With r2SCAN, we obtain for HfSb in P213 an optical dielectric constant (real part, 633 nm) of 8.3 and an imaginary part of the relative permittivity at 633 nm of 19.
With r2SCAN+rVV10 with HSE06 band edges, we obtain for NbFeSb(110) contacted by ThNi2(10-10) (remark: this method failed a lab check: a barrier's change between two metals on one substrate) a Schottky barrier to the conduction band of 0.54 eV and a Schottky barrier to the valence band of 0.71 eV.
Calculations on free holes in La2NCl3 in Ibam with HSE06+SOC yield a peak thermoelectric power factor per relaxation time at 300 K of 10 ×10¹⁰ W/(m K² s), a peak thermoelectric power factor per relaxation time at 600 K of 18 ×10¹⁰ W/(m K² s) and a peak thermoelectric power factor per relaxation time at 900 K of 20 ×10¹⁰ W/(m K² s).
Calculations on WYN3 in Cmcm with r2SCAN+rVV10+SOC (remark: doubtful: it includes the strain energy of another functional's geometry) yield an E_f of -1.2 eV/atom.
Calculations on nitrogen substituting for sulfur (N_S) in TmCsS2 in R-3m (under the most favorable growth conditions for the defect) with r2SCAN+rVV10 with HSE06 band edges yield a ΔEf(q = +3) with the Fermi energy at the VBM of 1.54 eV, a ΔEf(q = +2) with the Fermi energy at the VBM of 1.00 eV, a ΔEf(q = 0) with the Fermi energy at the VBM of 2.56 eV and a ΔEf(q = -1) with the Fermi energy at the VBM of 3.41 eV.
Calculations on a random substitutional alloy of La0.625Sc0.375VO4 in I41/amd with r2SCAN yield an average volume per atom of 14 Å3/atom.
Calculations on Sn2Ni2Y in I4/mmm with r2SCAN yield a ħω_p of 4.85 eV, a r.m.s. Fermi speed of 5.29 ×10⁵ m/s, a ρ0λ product of 12.2 ×10⁻¹⁶ Ω m², a lowest free-carrier plasma energy of 4.56 eV, a maximum plasma frequency of 5.39 eV and a ρλ product along the best axis of 10.6 ×10⁻¹⁶ Ω m².
Calculations on RbFrH2Cl4 in I422 with r2SCAN+rVV10 yield a density-of-states mass of conduction electrons of 0.42 m0, a Nc at 300 K of 6.8e+18 cm⁻³, an energy separation to the next conduction band of 1.12 eV, a valence-band hole effective mass of 2.6 m0, a density-of-states mass md* for holes of 5.7 m0 and an effective valence band density of states (300 K) of 3.5e+20 cm⁻³.
With r2SCAN, we obtain for AlMg3Sr2 in R-3m an ε2^inter(0.5 eV) of 86, an ε2^inter(0.75 eV) of 57, an ε2^inter(1 eV) of 34, an ε2^inter(1.25 eV) of 21, an ε2^inter(1.5 eV) of 16 and an ε2^inter(2 eV) of 9.9.
With r2SCAN+rVV10, we obtain for PdGeSe3 in C2/m a Pd RMS displacement per axis at 298 K of 0.111 Å, a Ge RMS displacement per axis at 298 K of 0.116 Å and a Se RMS displacement per axis at 298 K of 0.120 Å.
Calculations on GaBF4 in Pnma with r2SCAN yield a static dielectric constant ε0 of 19.
Calculations on Ca2Sb2O2Se3 (001) in C2/m (top layer half a layer of Se, then Sb) with r2SCAN yield a mean of the two principal surface stresses (tension positive) of 0.6 N/m.